First-principles data

| Formula | Space group | Method | Result |
|---|---|---|---|
| C26H28CoN2O10 | P-1, triclinic | r²SCAN+rVV10 | VB1–VB2 splitting in the spin channel of the VBM 0.08 eV; energy distance to the opposite-spin VBM 0.29 eV |
| V4O5F7 | P21 | r²SCAN+U | VB1–VB2 splitting in the spin channel of the VBM 0.00 eV |